1. PdAuIn [Imma], on the lattice of NiAuIn: OFR2 theoretical band gap 0.00 eV
2. bixbyite O<sub>3</sub>Y<sub>2</sub>, Al replacing Y neighboring Si replacing Y: HSE06 (remark: the host may rearrange around Al_Y–Si_Y(+3)) μ<sub>spin</sub>(q = +3) 2 μB
3. Cl<sub>8</sub>PaSr<sub>2</sub> [C2/m, no. 12]: r2SCAN+rVV10 energy above the convex hull 55 meV per atom, E<sub>coh</sub> per atom 4.52 eV per atom, theoretical density 3.52 g/cm3, SOC-corrected formation energy -2.586 eV per atom
4. Nb4SiC2S [P-6m2]: r²SCAN interband part of Im ε(ω) at a photon energy of 0.5 eV 70, interband part of Im ε(ω) at a photon energy of 0.75 eV 40, interband part of Im ε(ω) at a photon energy of 1 eV 39, interband part of Im ε(ω) at a photon energy of 1.25 eV 49, interband part of Im ε(ω) at a photon energy of 1.5 eV 38, interband part of Im ε(ω) at a photon energy of 2 eV 19
5. β-(Al<sub>x</sub>Ga<sub>1−x</sub>)<sub>2</sub>O<sub>3</sub> (x = 0.25)/β-AlIn<sub>x</sub>Ga<sub>1−x</sub>O<sub>3</sub> (x = 0.5) interface grown on β-Al<sub>0.25</sub>In<sub>0.25</sub>Ga<sub>1.5</sub>O<sub>3</sub>(010): a dielectric-dependent hybrid + spin-orbit coupling conduction band offset E<sub>c</sub>(second layer) − E<sub>c</sub>(first layer) -0.357 eV, theoretical E<sub>g</sub>(first layer) 5.315 eV, theoretical E<sub>g</sub>(second layer) 5.118 eV
6. Ag<sub>5</sub>Lu [C2/m, no. 12]: HISS+SOC cell volume per atom 19.2 Å³/atom
7. KBaYSi2O7 [P21/c], O vacancy, site 4e at 0.18 0.7 0.76, in the growth that favours it most: r2SCAN with HSE06 band edges (remark: further charges may be stable) formation energy with the Fermi level at midgap 0.69 eV
8. Br<sub>2</sub>CoH<sub>4</sub>O<sub>2</sub> [C2/m, no. 12], neutral O self-interstitial, simulation box of 27 atoms: PBEsol+DMFT long-time d-shell moment in the paramagnet (maximum over sites) 2.871 μB, largest instantaneous d-shell magnetic moment 2.895 μB